DFT results

| Crystal | Space group | Functional | Unit-cell volume (Z = 2) [Å³] |
|---|---|---|---|
| hexagonal Au3Hf5B | P63/mcm | r²SCAN+rVV10 | 324.2 |